DFT results

r²SCAN+U+rVV10 run on V6RuGaCu5O23 (P21) finished: E_form = -1.7 eV atom⁻¹
PET-OMat-S (machine-learned potential) run on Sc6MnAs2 (P-62m) finished: E_form = -0.7 eV atom⁻¹